DFT results

r2SCAN+rVV10 gives Bi2CeK3S6 [C2/m] a unit-cell volume of 652.3 Å³ and a number of formula units Z of 2.
r2SCAN predicts that Sc6AsS3 [P21/m] has a unit-cell volume (Z = 2) of 393.4 Å³.
r2SCAN+rVV10 gives RbTlTe2O6 [R3m] a unit-cell volume (hexagonal axes) of 425.4 Å³ and a number of formula units Z of 3.
PBEsol gives SnSiGe2 [P3m1] a unit-cell volume of 99.08 Å³ and a number of atoms in the cell of 4.